DFT results

In2Al2P3As [Cmm2] was studied in DFT (r2SCAN), where its highest Gamma-point phonon wavenumber of the calculated cell equals 405.8 cm-1.
Within r2SCAN+rVV10, SrPdBi3 [Pmn2_1] is found to have an electron occupation of the 4d subshell per palladium atom of 9.4, a barycentre of the filled part of the Pd 4d band referenced to the Fermi energy of -3.37 eV, an electron occupation of the 6s subshell per bismuth atom of 1.9, a barycentre of the filled part of the Bi 6s band referenced to the Fermi energy of -11.12 eV, an electron occupation of the 6p subshell per bismuth atom of 3.5 and a barycentre of the filled part of the Bi 6p band referenced to the Fermi energy of -2.84 eV.
Within r2SCAN with HSE06 band edges, Nb on W's site in Mg3WO6 [R-3] (site 3a at 0 0 0) is found to have a zero-phonon line for electron capture in charge state 0 of 3.53 eV, a Franck–Condon relaxation energy on electron trapping by the 0 charge state of 1.35 eV, a mean phonon energy Eph for capture of an electron by the 0 charge state of 55 meV, a lower-bound estimate of the Huang–Rhys parameter S for electron trapping in charge state 0 of 24.7, a classical electron capture barrier ΔEb (initial charge 0) of 0.87 eV and a luminescence peak if a centre of charge 0 captures an electron radiatively of 2.17 eV.
Within DFT (r2SCAN), CaMg9Au3 [C2/m] is found to have an unscreened Drude ħω_p of 5.08 eV, a minimum unscreened plasma energy over polarizations of 4.84 eV, an energy of the lowest plasmon mode of 10.34 eV, a plasmonic quality factor −ε1/ε2 at 633 nm of 1.4, a solar absorptance of an opaque sample of 21 % and a T_vis of a 10 nm film of 30 %.